Calculated properties

With r2SCAN+rVV10 with HSE06 band edges, we obtain for a Lu (0001) (P63/mmc) contact to ZrO2 (111) (Fm-3m) (remark: this method failed a lab check: a barrier's change between two metals on one substrate) an electron barrier height of 0.44 eV and a hole barrier height of 4.56 eV. With r2SCAN with HSE06 band edges, we obtain for a NbRh3/GaSb (100) Schottky junction (remark: this method failed its lab check) an electron barrier height of 0.48 eV and a hole barrier height of 0.06 eV. With r2SCAN with hybrid band edges, we obtain for the Al2Zr2O7/monolayer MoTe2 interface (remark: a learned potential made the glass; this method failed its lab check) a conduction band offset (CBO, Al2Zr2O7 minus MoTe2) of 1.435 eV and a valence band offset (VBO, barrier for holes from MoTe2 into Al2Zr2O7) of 3.525 eV. With r2SCAN with hybrid band edges, we obtain for the BeO/GaN interface (remark: a learned potential made the glass; this method failed a lab check: barrier for electrons) a conduction band offset (CBO, BeO minus GaN) of 3.13 eV.